Simulation summary

TiFeSi in Pnma
functional: MACE-MPA-0 (machine-learned potential)
unit cell volume: 158.9 Å³
number of atoms in the cell: 12

Au2Ga2Sn in P-3m1
functional: r2SCAN meta-GGA
cell volume V (5 atoms): 104.7 Å³

BaPbHf2O6 in Imm2
functional: r2SCAN meta-GGA
unit cell volume: 289.4 Å³
number of formula units Z: 2

CuAl2-type CuIn2 in I4/mcm
functional: r2SCAN meta-GGA
volume of the unit cell (12 atoms): 234.4 Å³
volume per atom: 19.54 Å³

NbMo2WS8 in Imm2
functional: PBE+D3(BJ)
volume of the unit cell (24 atoms): 421.4 Å³

CaBa3 in Pm-3m
functional: DFT-LDA
volume of the unit cell (4 atoms): 197.4 Å³

LuCuO3 in Pnma
functional: r²SCAN+D3(BJ)-ATM
volume of the conventional unit cell: 214.4 Å³
number of formula units Z: 4

HfTa5Mo6 in Immm
functional: r2SCAN meta-GGA
cell volume (Z = 2): 404.4 Å³
volume per atom: 16.85 Å³

NaLi5Sb2 in P3m1
functional: PET-OMat-S+D3(BJ) (machine-learned potential)
volume of the conventional unit cell: 158.7 Å³
number of atoms in the cell: 8

BeMg3SeTeS2 in Cm
functional: r2SCAN meta-GGA
unit cell volume: 379.0 Å³
number of atoms in the cell: 16
volume per atom: 23.69 Å³

IrCu5 in C2/m
functional: r2SCAN meta-GGA
conventional cell volume: 144.7 Å³
number of formula units Z: 2

Mn4Co6SiGe in Amm2
functional: SevenNet-l3i5 (machine-learned potential)
volume of the conventional unit cell: 275.2 Å³
number of formula units Z: 2

In4GaN5 in I-4
functional: r2SCAN meta-GGA
unit-cell volume: 294.2 Å³
number of formula units Z: 2

LaPdP in I41md
functional: r²SCAN+rVV10
cell volume V (Z = 4): 252.5 Å³

MgMn(CO3)2 in R-3
functional: r²SCAN+U
volume of the unit cell (hexagonal axes, 30 atoms): 293.7 Å³

DyPaO4 in P4/mmm
functional: r2SCAN meta-GGA
cell volume V (Z = 1): 76.92 Å³